Ti₄Ca₂O₇ in No. 139; r2SCAN; unit cell volume (Z = 2): 312.8 Å³
Ag₇Ni in No. 225; SevenNet-l3i5 (machine-learned potential); cell volume V (32 atoms): 549.0 Å³